Within r²SCAN+rVV10, C₁₄H₁₀CdN₁₂S₂ [P2₁/c, No. 14] is found to have a ⟨V_Bader⟩(Cd) of 15.7 Å³, a ⟨V_Bader⟩(C) of 9.6 Å³, a ⟨V_Bader⟩(N) of 14.6 Å³, a ⟨V_Bader⟩(H) of 5.7 Å³ and a ⟨V_Bader⟩(S) of 29.1 Å³.
Within DFT (r2SCAN), CrMnP [P-62m, No. 189] is found to have a ⟨V_Bader⟩(Cr) of 11.3 Å³, a ⟨V_Bader⟩(Mn) of 11.3 Å³ and a ⟨V_Bader⟩(P) of 18.3 Å³.
Within DFT (r2SCAN), As₂FeRuV₂ [Pm, No. 6] is found to have a ⟨V_Bader⟩(V) of 10.5 Å³, a ⟨V_Bader⟩(Fe) of 12.6 Å³, a ⟨V_Bader⟩(Ru) of 17.6 Å³ and a ⟨V_Bader⟩(As) of 18.6 Å³.
LaPd₂Sn₂ [C2/m, No. 12] was studied in DFT (r2SCAN), where its ⟨V_Bader⟩(La) equals 23.9 Å³, its ⟨V_Bader⟩(Pd) equals 21.9 Å³ and its ⟨V_Bader⟩(Sn) equals 23.9 Å³.
LaY3Te4 [Cmmm] was studied in r²SCAN+rVV10, where its ⟨V_Bader⟩(La) equals 24.1 Å³, its ⟨V_Bader⟩(Y) equals 17.5 Å³ and its ⟨V_Bader⟩(Te) equals 41.0 Å³.
MnSe₄V [C2/m, No. 12] was studied in r²SCAN+rVV10, where its ⟨V_Bader⟩(Mn) equals 10.2 Å³, its ⟨V_Bader⟩(V) equals 9.9 Å³ and its ⟨V_Bader⟩(Se) equals 26.1 Å³.
Within DFT (r2SCAN), In₁₂La₃Pd [P4/mmm, No. 123] is found to have a ⟨V_Bader⟩(La) of 23.9 Å³, a ⟨V_Bader⟩(Pd) of 21.9 Å³ and a ⟨V_Bader⟩(In) of 26.3 Å³.
Within DFT (r2SCAN), κ-Mo₄SZr₉ is found to have a ⟨V_Bader⟩(Zr) of 19.1 Å³, a ⟨V_Bader⟩(Mo) of 22.7 Å³ and a ⟨V_Bader⟩(S) of 22.2 Å³.
RaCo2N2 [I4/mcm] was studied in DFT (r2SCAN), where its ⟨V_Bader⟩(Ra) equals 29.9 Å³, its ⟨V_Bader⟩(Co) equals 14.4 Å³ and its ⟨V_Bader⟩(N) equals 13.9 Å³.
Ba₂KO₆Tc [P2₁/c, No. 14] was studied in DFT (r2SCAN), where its ⟨V_Bader⟩(K) equals 16.7 Å³, its ⟨V_Bader⟩(Ba) equals 24.3 Å³, its ⟨V_Bader⟩(Tc) equals 8.3 Å³ and its ⟨V_Bader⟩(O) equals 14.7 Å³.
Within DFT (r2SCAN), CoSc₄Zn [C2/c, No. 15] is found to have a ⟨V_Bader⟩(Sc) of 14.9 Å³, a ⟨V_Bader⟩(Co) of 26.1 Å³ and a ⟨V_Bader⟩(Zn) of 35.8 Å³.
BaCuGe [Pnma, No. 62] was studied in DFT (r2SCAN), where its ⟨V_Bader⟩(Ba) equals 29.9 Å³, its ⟨V_Bader⟩(Cu) equals 19.7 Å³ and its ⟨V_Bader⟩(Ge) equals 31.5 Å³.
Within DFT (r2SCAN), BeFe₂W [Fm-3m, No. 225] is found to have a ⟨V_Bader⟩(W) of 16.4 Å³, a ⟨V_Bader⟩(Fe) of 13.5 Å³ and a ⟨V_Bader⟩(Be) of 3.5 Å³.
Within DFT (r2SCAN), La11Ni4Ge6 [C2/m] is found to have a ⟨V_Bader⟩(La) of 25.7 Å³, a ⟨V_Bader⟩(Ni) of 18.6 Å³ and a ⟨V_Bader⟩(Ge) of 32.9 Å³.
I₃InRb [P-1, No. 2] was studied in r²SCAN+rVV10, where its ⟨V_Bader⟩(Rb) equals 30.5 Å³, its ⟨V_Bader⟩(In) equals 26.1 Å³ and its ⟨V_Bader⟩(I) equals 54.9 Å³.
K2BrClF8 [Immm] was studied in DFT (r2SCAN), where its ⟨V_Bader⟩(K) equals 20.1 Å³, its ⟨V_Bader⟩(Br) equals 18.8 Å³, its ⟨V_Bader⟩(Cl) equals 12.5 Å³ and its ⟨V_Bader⟩(F) equals 14.8 Å³.